First-principles data

trigonal LaScAg₂Sn₂ (P3m1, No. 156) | DFT-r2SCAN | interband ε2 (0.5 eV) 16 | interband ε2 (0.75 eV) 18 | interband ε2 (1 eV) 19 | interband ε2 (1.25 eV) 31 | interband ε2 (1.5 eV) 29 | interband ε2 (2 eV) 20
rhombohedral Ba₂PdPt₃ (R3̄m, No. 166) | DFT-r2SCAN | interband ε2 (3 eV) 9.5 | interband ε2 (5 eV) 7.8
trigonal Sr₂RhC₂ (P3̄m1, No. 164) | DFT-r2SCAN | interband ε2 (0.5 eV) 7.4 | interband ε2 (0.75 eV) 11 | interband ε2 (1 eV) 12 | interband ε2 (1.25 eV) 4.8 | interband ε2 (1.5 eV) 5.9 | interband ε2 (2 eV) 7.2
cubic LaYAgIn (F4̄3m, No. 216) | DFT-r2SCAN | interband ε2 (3 eV) 9.8 | interband ε2 (5 eV) 4.7
La2IrSi3 (Fmmm) | DFT-r2SCAN | interband ε2 (0.5 eV) 46 | interband ε2 (0.75 eV) 31 | interband ε2 (1 eV) 19 | interband ε2 (1.25 eV) 17 | interband ε2 (1.5 eV) 16 | interband ε2 (2 eV) 18
cubic Ti₃PtAl₂N (Fd3̄m, No. 227) | DFT-r2SCAN | interband ε2 (3 eV) 12 | interband ε2 (5 eV) 9.4
SrAu4Ga2Sn (R-3m) | DFT-r2SCAN | interband ε2 (0.5 eV) 37 | interband ε2 (0.75 eV) 28 | interband ε2 (1 eV) 36 | interband ε2 (1.25 eV) 48 | interband ε2 (1.5 eV) 44 | interband ε2 (2 eV) 26
tetragonal ZrFePd₆ (P4/mmm, No. 123) | DFT-r2SCAN | interband ε2 (3 eV) 19 | interband ε2 (5 eV) 7.1
monoclinic Ba₆Se₃SCl₂ (C2/m, No. 12) | r²SCAN+rVV10 | interband ε2 (3 eV) 0.13 | interband ε2 (5 eV) 3.4
cubic La₄Pd₁₂Al (Im3̄m, No. 229) | DFT-r2SCAN | interband ε2 (3 eV) 16 | interband ε2 (5 eV) 9.4
tetragonal Ca₅Ag₄Ga (P4/mmm, No. 123) | DFT-r2SCAN | interband ε2 (0.5 eV) 58 | interband ε2 (0.75 eV) 25 | interband ε2 (1 eV) 9.4 | interband ε2 (1.25 eV) 6.2 | interband ε2 (1.5 eV) 7.6 | interband ε2 (2 eV) 6.8
Ca2PtCu2 (Immm) | DFT-r2SCAN | interband ε2 (3 eV) 9.5 | interband ε2 (5 eV) 4.8
orthorhombic V₂Co₃B₂ (Cmmm, No. 65) | DFT-r2SCAN | interband ε2 (3 eV) 18 | interband ε2 (5 eV) 8.1
orthorhombic PdZn₄ (Cmmm, No. 65) | DFT-r2SCAN | interband ε2 (3 eV) 14 | interband ε2 (5 eV) 5.1
La2AgAl4Ge3 (P-4m2) | DFT-r2SCAN | interband ε2 (3 eV) 19 | interband ε2 (5 eV) 7.1
orthorhombic BiIn₂Te₃ (Immm, No. 71) | r²SCAN+rVV10 | interband ε2 (3 eV) 15 | interband ε2 (5 eV) 4.2
tetragonal Mn₃Rh₄Ge (I4/mmm, No. 139) | DFT-r2SCAN | interband ε2 (3 eV) 13 | interband ε2 (5 eV) 10
hexagonal YRh₃ (P6₃/mmc, No. 194) | DFT-r2SCAN | interband ε2 (3 eV) 16 | interband ε2 (5 eV) 7.0
rhombohedral Sc₄AgAu₂Zn (R3̄m, No. 166) | DFT-r2SCAN | interband ε2 (0.5 eV) 74 | interband ε2 (0.75 eV) 24 | interband ε2 (1 eV) 11 | interband ε2 (1.25 eV) 8.8 | interband ε2 (1.5 eV) 8.4 | interband ε2 (2 eV) 7.2
monoclinic AgAu₃Al₂ (C2/m, No. 12) | DFT-r2SCAN | interband ε2 (0.5 eV) 98 | interband ε2 (0.75 eV) 69 | interband ε2 (1 eV) 50 | interband ε2 (1.25 eV) 35 | interband ε2 (1.5 eV) 29 | interband ε2 (2 eV) 20
orthorhombic Sr₂RuIrIn₄ (Amm2, No. 38) | DFT-r2SCAN | interband ε2 (3 eV) 10 | interband ε2 (5 eV) 4.8
hexagonal YPt₃Cu₂ (P6/mmm, No. 191) | DFT-r2SCAN | interband ε2 (0.5 eV) 34 | interband ε2 (0.75 eV) 42 | interband ε2 (1 eV) 47 | interband ε2 (1.25 eV) 36 | interband ε2 (1.5 eV) 29 | interband ε2 (2 eV) 25
tetragonal SrPd₄SnAs₂ (P4/mmm, No. 123) | DFT-r2SCAN | interband ε2 (3 eV) 8.3 | interband ε2 (5 eV) 5.8
tetragonal ScMg₂Pt₉ (P4/mmm, No. 123) | DFT-r2SCAN | interband ε2 (0.5 eV) 49 | interband ε2 (0.75 eV) 35 | interband ε2 (1 eV) 32 | interband ε2 (1.25 eV) 30 | interband ε2 (1.5 eV) 26 | interband ε2 (2 eV) 23